crystal  space group  functional  result
Ta3NbC4  Pm-3m  PET-OMat-S (machine-learned potential)  conventional cell volume 90.20 Å³; number of formula units Z 1; volume per atom 11.27 Å³
rhombohedral Rh3Ca2Si  R-3m  r2SCAN  volume of the conventional unit cell (hexagonal axes) 307.4 Å³; number of atoms in the cell 18
cubic UGe3  Pm-3m  PBEsol+SOC  unit-cell volume 71.49 Å³; number of formula units Z 1
hexagonal GaSc4C2As  P-6m2  r2SCAN  unit cell volume (Z = 1) 134.1 Å³
Zn2SnTe2Se2  P2  r2SCAN+D3(BJ)-ATM  unit cell volume 199.1 Å³; number of formula units Z 1; volume per atom 28.44 Å³
FeSbSe  P21/c  r2SCAN  unit cell volume (Z = 4) 215.8 Å³
monoclinic ZrS2  P2_1/c  PET-OMat-S (machine-learned potential)  cell volume V (12 atoms) 252.2 Å³; volume per atom 21.02 Å³
In2AlAsSb2  Pm  r2SCAN+SOC  cell volume V 370.7 Å³; number of formula units Z 2
Ba2MgS3  Pnma  r2SCAN+rVV10  volume of the conventional unit cell 656.9 Å³; number of formula units Z 4; volume per atom 27.37 Å³
hexagonal Zr3Ag  P-6m2  PET-OMat-S (machine-learned potential)  unit cell volume (Z = 1) 87.92 Å³
monoclinic In3Mn2Sc4C3  C2/c  r2SCAN  unit-cell volume (Z = 4) 794.9 Å³
monoclinic Se2Te  C2  rev-vdW-DF2  cell volume V (Z = 2) 164.9 Å³
trigonal Be2MgAs2  P-3m1  r2SCAN  unit cell volume 79.35 Å³; number of formula units Z 1
Sc2ZrNi3Si3  P-6m2  r2SCAN  volume of the conventional unit cell (Z = 3) 396.4 Å³; volume per atom 14.68 Å³
tetragonal ordered Mo0.625W0.375  P4/mmm  HSE12  volume of the unit cell 124.1 Å³; number of atoms in the cell 8
orthorhombic BeCaBaSb2  Cmc2_1  PBEsol  volume of the conventional unit cell (20 atoms) 578.0 Å³
rhombohedral CrMn2SbO6  R3  PBE  unit cell volume (hexagonal axes) 345.9 Å³; number of formula units Z 3
orthorhombic CuAgSrBaO4  Pmmm  PBEsol  unit cell volume 116.9 Å³; number of formula units Z 1; volume per atom 14.62 Å³
orthorhombic FeUS3  Cmcm  PBEsol  unit cell volume (Z = 4) 316.8 Å³
Cs2CuYCl6  Fm-3m  PET-MAD-S 1.6 (machine-learned potential)  cell volume V (40 atoms) 1123 Å³
Zr2Si3C5  P3m1  PET-OMat-S (machine-learned potential)  volume of the unit cell (Z = 1) 128.5 Å³; volume per atom 12.85 Å³
orthorhombic PtTiSi  Pnma  r2SCAN  conventional cell volume (12 atoms) 177.0 Å³; volume per atom 14.75 Å³
orthorhombic FeBaF4  Cmc2_1  r2SCAN+U  volume of the conventional unit cell (24 atoms) 366.0 Å³
orthorhombic CuZr2Si4  Cmcm  PET-OMat-S (machine-learned potential)  conventional cell volume (28 atoms) 450.7 Å³; volume per atom 16.10 Å³